Calculated properties

Q: What does r2SCAN give for Mg2SiO4 [Cmc2_1, No. 36]?
A: The density is 3.85 g/cm³, the energy above competing phases is 208 meV/atom and the cohesive energy is 5.65 eV/atom.
Experimentally, Mg2SiO4 (phase not stated) has a density of 3.21 g/cm³ (orthorhombic).

Q: What does PBEsol+DMFT at 600 K with U = 9.5 eV, J = 1.21 eV and a fixed double counting give for NbCo7 [Fm-3m, No. 225] (u: 9.5, j: 1.21, double counting: fixed, kelvin: 600)?
A: The magnetic ions' share of the states at the poorer edge of the gap by DMFT, taken as 0 if there is no gap or a wide band sets it is 0.0 %.